First-principles data

r2SCAN meta-GGA run on YHf2N3 [P-3m1] finished: transition temperature Tc calculated with μ* set to 0.10 = 6.6 K, transition temperature Tc calculated with μ* set to 0.16 = 2.8 K
r2SCAN meta-GGA run on SrPd2P2 [I4/mmm] finished: transition temperature Tc calculated with μ* set to 0.10 = 1.9 K, transition temperature Tc calculated with μ* set to 0.16 = 0.65 K
r2SCAN meta-GGA run on YNiGe [Pnma] finished: transition temperature Tc calculated with μ* set to 0.10 = 1.0 K, transition temperature Tc calculated with μ* set to 0.16 = 0.18 K
PBEsol + spin-orbit coupling run on LaPt [Cmcm] finished: transition temperature Tc calculated with μ* set to 0.10 = 0.41 K, transition temperature Tc calculated with μ* set to 0.16 = 0.00 K